Calculated properties

r²SCAN shifted to the HSE06 gap predicts that CaAu(SeO3)2 [C2/c] has a static refractive index n(0) of 1.98, a high-frequency dielectric constant ε∞ of 3.93, an index of refraction n for 589 nm light of 2.16, a static electronic birefringence of 0.310, a birefringence at a wavelength of 589 nm of 0.658 and a direct absorption onset at α = 1 μm⁻¹ of 2.36 eV.

r²SCAN+rVV10 predicts that 3R-NbSe2 has an elastic stiffness C11 of 149 GPa, an elastic stiffness C12 of 52.7 GPa, an elastic stiffness C13 of 9.9 GPa, an elastic stiffness C33 of 45.1 GPa, an elastic stiffness C44 of 11.4 GPa and an elastic stiffness C14 of 2.6 GPa.

HSE06 predicts that MgBeSi2P4 [I-4] has a heat of formation of -0.42 eV atom⁻¹.

r2SCAN predicts that Ni3InN [Pm-3m] has a shear modulus G of 72 GPa and a Young's modulus of 194 GPa.